Calculated properties

At the r²SCAN level, Sr$_{2}$Au$_{4}$SnSi$_{3}$ in P-4m2, No. 115 shows a closest Au–Si contact distance of 2.44 Å, a closest Au–Sn contact distance of 2.75 Å and a closest Sr–Au contact distance of 3.36 Å. At the r²SCAN level, NaCaCrH$_{6}$ in F-43m, No. 216 shows an energy above the convex hull of 0.0 meV per atom, a cohesive energy E$_{c}$ of 2.66 eV per atom and a mass density of 2.13 g/cm3. At the r²SCAN level, Li$_{3}$MnN$_{2}$ in Cmcm, No. 63 shows a (ρλ)_max (worst transport axis) of 177 ×10⁻¹⁶ Ω m². At the r²SCAN level, V5W4Fe in P4/mmm shows an elastic shear modulus of 82.1 GPa, an elastic modulus (E) of 220 GPa, a Poisson coefficient of 0.34, a mass density of 12.3 g/cm3, a bulk modulus under hydrostatic loading of 227 GPa and a universal elastic anisotropy (A$_{U}$) of 0.41.